Sr2Ga3Ge (space group Pmm2) was studied in r2SCAN, where its ε′(633 nm) equals 13 and its absorptive part ε$_{2}$ of the complex permittivity for 633 nm light equals 19.